sodium potassium telluride (NaKTe) (space group P-62m) was studied in PBEsol (remark: doubtful), where its mean electronic relative permittivity equals 4.821 and its long-wavelength refractive index (mean over directions) equals 2.196.
lanthanum indium oxide (LaInO3) (space group R-3c) was studied in r2SCAN+D3(BJ), where its mean electronic relative permittivity equals 4.489, its long-wavelength refractive index (mean over directions) equals 2.119 and its birefringence (extraordinary less ordinary index) equals -0.118.
Within PBEsol, indium gallium aluminum nitride (InGaAlN3) (space group P63mc) (remark: doubtful) is found to have a mean electronic relative permittivity of 6.351 and a long-wavelength refractive index (mean over directions) of 2.520.
NaAuBaTeSe (space group P2) was studied in PBEsol, where its mean electronic relative permittivity equals 6.289 and its long-wavelength refractive index (mean over directions) equals 2.508.
Within r²SCAN, Rb3WO3F3 (space group R3) is found to have a mean electronic relative permittivity of 2.410, a long-wavelength refractive index (mean over directions) of 1.552 and a birefringence (extraordinary less ordinary index) of -0.058.
Within PBEsol, AgAl3As2Te2 (space group P-4m2) ((100) plane strained biaxially by -0.8%) (remark: doubtful) is found to have a mean electronic relative permittivity of 9.539 and a long-wavelength refractive index (mean over directions) of 3.088.
Within N12, AlIn3N4 (space group P-43m) (remark: doubtful: the k-mesh, or the interpolation on it, may be too coarse) is found to have a mean electronic relative permittivity of 8.273.
Mg5SSe4 (space group Immm) was studied in r2SCAN+D4, where its mean electronic relative permittivity equals 5.584 and its long-wavelength refractive index (mean over directions) equals 2.363.
Within PBEsol, CsIn2ClBr2 (space group I4/mmm) (remark: doubtful: two programs disagree under PBEsol) is found to have a mean electronic relative permittivity of 4.802 and a long-wavelength refractive index (mean over directions) of 2.191.
NaK3ZrSe4 (space group P-43m) (on the lattice of NaAg3ZrSe4) was studied in HLE16, where its mean electronic relative permittivity equals 3.509, its long-wavelength refractive index (mean over directions) equals 1.873 and its birefringence (extraordinary less ordinary index) equals 0.000.
Rb6OTe2 (space group P-3m1) (same cell size and shape as Cs6OTe2) was studied in PBEsol (remark: doubtful), where its mean electronic relative permittivity equals 4.176 and its long-wavelength refractive index (mean over directions) equals 2.043.
Within PBEsol, yttrium silver oxide (YAgO2) (space group P63/mmc) (under an applied pressure of 12 GPa) is found to have a mean electronic relative permittivity of 5.404 and a long-wavelength refractive index (mean over directions) of 2.325.
Al2CN2O2 (space group P63/mmc) was studied in PBEsol, where its mean electronic relative permittivity equals 3.441, its long-wavelength refractive index (mean over directions) equals 1.855 and its birefringence (extraordinary less ordinary index) equals 0.212.
Within GAM, lithium tin lead bromide (Li2SnPbBr6) (space group Pm) (remark: doubtful) is found to have a mean electronic relative permittivity of 3.940 and a long-wavelength refractive index (mean over directions) of 1.985.
Within r2SCAN+D3(BJ)-ATM, Cs6OTe2 (space group P-3m1) is found to have a mean electronic relative permittivity of 4.080, a long-wavelength refractive index (mean over directions) of 2.020 and a birefringence (extraordinary less ordinary index) of 0.009.
Within PBEsol, SrGeP2 (space group I-42d) (remark: doubtful) is found to have a mean electronic relative permittivity of 10.95 and a long-wavelength refractive index (mean over directions) of 3.309.